compound, functional, remark, result
Pbam Y4C5(010) on P42/nmc HgI2(001), r²SCAN+rVV10, this method failed a lab check: work of separation, work of separation 2.04 J/m2
W (100) (Pm-3n) covered by cubic AuZn (100), r²SCAN+rVV10, -, work of separation 4.10 J/m2; smallest cross-interface atomic separation 2.62 Å; ΔΦ (AuZn relative to W) -0.05 eV
P-3m1 La2O3(0001) on I4/mcm TlInSe2(110), r²SCAN+rVV10, -, work of separation 0.317 J/m2; smallest cross-interface atomic separation 3.12 Å; interface dipole 0.120 eV
cubic GaAs (111)B covered by rhombohedral Ba₂PCl (0001), r²SCAN+rVV10, -, work of separation 0.286 J/m2; smallest cross-interface atomic separation 2.39 Å; interface dipole -0.841 eV
cubic GaP (100) covered by hexagonal ZnO (11-20), r²SCAN+rVV10, -, work of separation 1.57 J/m2; min. cross-interface atomic distance 1.89 Å; interface dipole 0.41 eV
"Fm-3m Pt(100) on Fm-3m Rh(100), fit 3", r²SCAN+rVV10, -, work of separation 5.58 J/m2; smallest cross-interface atomic separation 2.74 Å; ΔΦ (Pt relative to Rh) 0.712 eV
"cubic Ge (110) covered by tetragonal PbTiO₃ (100), fit 3", r²SCAN+rVV10, -, work of separation 0.875 J/m2; smallest cross-interface atomic separation 1.85 Å; interface dipole -0.780 eV
I4/mmm ZrAl3(001) on Ia-3 In2O3(110), r²SCAN+rVV10, this method failed a lab check: work of separation, work of separation 2.27 J/m2
orthorhombic YCrO₃ (001) covered by cubic SiGe (110), r²SCAN+rVV10, -, work of separation 2.06 J/m2; smallest cross-interface atomic separation 1.75 Å; interface dipole 1.71 eV
F-43m GaP(110) on F-43m AlAs(110), r²SCAN+rVV10, -, work of separation 2.00 J/m2; smallest cross-interface atomic separation 2.37 Å; interface dipole 0.15 eV
Al-terminated Ti₂AlC (0001) covered by La (001), r²SCAN+rVV10, -, work of separation 2.17 J/m2; work of adhesion (capped at twice the metal surface energy) 1.68 J/m2; angle of contact 0 deg; interfacial spacing d 2.38 Å
Pm-3m YMg(100) on I41/a CaMoO4(001), r²SCAN+rVV10, this method failed a lab check: work of separation, work of separation 3.31 J/m2